{"compound": "MnCoGa", "space_group": "I4mm", "method": "r2SCAN meta-GGA", "net magnetic moment μ [μB per atom]": 1.7}